DFT results

[r2SCAN+U] VPuTlCl6 [P-31c, No. 163]: energy above hull (E_hull) = 38 meV per atom, crystallographic density Dx = 4.21 g/cc
[HSE06] Si2BP [I-42d, No. 122]: calculated smallest valence-to-conduction band separation at the same k-point = 0.95 eV, calculated E_gap with SO coupling = 0.94 eV
[r²SCAN] Ga2Ag3Mg4 [C2/m, No. 12]: Ag–Ga nearest-neighbor distance = 2.80 Å, Mg–Ag nearest-neighbor distance = 2.82 Å
[r2SCAN+rVV10 with HSE06 band edges] Ia-3 Lu2O3(100) on P4/nmm SnO(001): valence band discontinuity ΔEv (positive if higher in Lu2O3) = -3.98 eV, conduction band discontinuity ΔEc (positive if higher in Lu2O3) = 1.50 eV